Computed values

Compound	Space group	Method	Result
LuB4	P4/mbm	LDA	cell volume (20 atoms) 188.1 Å³
ZnSe	P6_222	PET-OMAD-S+D3(BJ) (machine-learned potential)	unit-cell volume (Z = 3) 116.5 Å³
PtPd2IrSi4	Pm	PBEsol	unit cell volume 116.3 Å³; number of atoms in the cell 8
Zr3CoAu5Al3	Imm2	HSE06	unit-cell volume 414.4 Å³; number of atoms in the cell 24; volume per atom 17.27 Å³
BiSbTe3	R3m	PBE+D3(BJ)	unit-cell volume (hexagonal axes) 484.9 Å³; number of formula units Z 3
HgZnSeTe	Pmm2	SCAN	conventional cell volume 113.3 Å³; number of formula units Z 1
BVO4	I-4	vdW-DF3-opt1	unit cell volume 162.8 Å³; number of atoms in the cell 12
Ni2Co3AgAl6	P-3m1	PBE	unit cell volume (Z = 1) 151.2 Å³
RuRhNiAl3	P4mm	r2SCAN+rVV10	cell volume (Z = 1) 76.17 Å³
InZr4Se8	R-3m	r2SCAN	unit cell volume (hexagonal axes) 1144 Å³; number of formula units Z 3
ZrIrGa	P-62m	PBE	unit cell volume (9 atoms) 156.8 Å³
WO2	Cmcm	PBE	unit cell volume (12 atoms) 118.2 Å³; volume per atom 9.846 Å³